{"compound": "EuPtGa", "space_group": "Pnma, orthorhombic", "method": "DFT (r2SCAN)", "mean Bader atomic volume of europium [Å3]": 18.8, "mean Bader atomic volume of platinum [Å3]": 26.9, "mean Bader atomic volume of gallium [Å3]": 16.6}
{"compound": "Sr2YMnS5", "space_group": "Cmc2_1, orthorhombic", "system": "at 600 K", "method": "DFT (r2SCAN)", "lattice contribution to the thermal conductivity parallel to a [W/m-K]": 1.3, "κ_L along b [W/m-K]": 0.48, "lattice thermal conductivity κ_l in the c direction [W/m-K]": 0.60}
{"compound": "Fe3OF5", "space_group": "Pmn2_1, orthorhombic", "method": "r2SCAN+U", "highest spin moment in any atom-centred sphere [Bohr magnetons]": 3.93, "splitting between spin-up and spin-down bands averaged over the top 1 eV of filled states [eV]": 0.000, "splitting between spin-up and spin-down bands averaged over the bottom 1 eV of empty states [eV]": 0.00, "energy of the most stable non-altermagnetic spin configuration with respect to the most stable altermagnetic one [meV per magnetic atom]": 3.4}
{"compound": "YScGe2(010)", "space_group": "Pmc2_1, orthorhombic", "system": "16.7 Å film", "method": "HSE12", "remark": "doubtful: it includes the strain energy of another functional's geometry", "surface energy σ [J m⁻²]": 1.57}
{"compound": "Cd5S4Se", "space_group": "R3m", "method": "Stillinger-Weber (force field)", "remark": "without LO-TO splitting", "maximum zone-center phonon frequency (no LO-TO splitting) [cm^-1]": 377}
{"compound": "Ba8ZnGa2(110)", "space_group": "C2/m, monoclinic", "system": "11.0 Å film", "method": "PET-OMat-S (machine-learned potential)", "surface energy σ [J m⁻²]": 0.28}
{"compound": "TiIrZnGa", "space_group": "F-43m", "system": "(110) surface, 6.5 Å film", "method": "DFT-PBEsol", "surface energy σ [J m⁻²]": 1.66}
{"compound": "GeSeSO8", "space_group": "Cm, monoclinic", "method": "r2SCAN+D3(BJ)", "m_e* [m₀]": 0.70}